r²SCAN predicts that ZnGa4Al5 in Pmmm has a bulk resistivity times mean free path along the axis where the product is largest of 6.07 ×10⁻¹⁶ Ω m².
r²SCAN predicts that cerium platinum silicide (CePt3Si) in P4mm has a bulk resistivity times mean free path along the axis where the product is largest of 19.3 ×10⁻¹⁶ Ω m².
r²SCAN gives the La-Mg-Co compound La3MgCo8 in P3m1 a bulk resistivity times mean free path along the axis where the product is largest of 103 ×10⁻¹⁶ Ω m².
r²SCAN predicts that Y2AuSi2 in C2/m has a bulk resistivity times mean free path along the axis where the product is largest of 29.6 ×10⁻¹⁶ Ω m² and a spin polarization of the current of 22 %.